{"formula": "NaC3H2O3N3·H2O", "sg": "P-1, triclinic", "xc": "r²SCAN+rVV10 shifted to the HSE06 gap", "refractive index extrapolated to infinite wavelength": 1.66, "ε_∞": 2.74, "n at 589 nm": 1.68, "Δn (long-wavelength limit)": 0.366, "optical birefringence at 589 nm": 0.394, "Abbe number V_d": 39}
{"formula": "BaNb2O6 (barium metaniobate)", "sg": "Pmma, orthorhombic", "xc": "r²SCAN shifted to the HSE06 gap", "refractive index extrapolated to infinite wavelength": 2.20, "ε_∞": 4.84, "n at 589 nm": 2.28, "Δn (long-wavelength limit)": 0.205, "optical birefringence at 589 nm": 0.252, "Abbe number V_d": 20}
{"formula": "chloraluminite (AlCl3·6H2O)", "xc": "r²SCAN+rVV10 shifted to the HSE06 gap", "refractive index extrapolated to infinite wavelength": 1.56, "ε_∞": 2.42, "n at 589 nm": 1.57, "Δn (long-wavelength limit)": 0.064, "optical birefringence at 589 nm": 0.066, "Abbe number V_d": 61, "lab value": "refractive index = 1.56 (trigonal, at 589 nm)"}
{"formula": "InLiP2Rb2", "sg": "Ibam, orthorhombic", "xc": "r²SCAN+rVV10 shifted to the HSE06 gap", "refractive index extrapolated to infinite wavelength": 2.55, "ε_∞": 6.52, "n at 589 nm": 2.94, "Δn (long-wavelength limit)": 0.150, "optical birefringence at 589 nm": 0.263, "absorption threshold for vertical transitions at α = 1 μm⁻¹ [eV]": 2.16}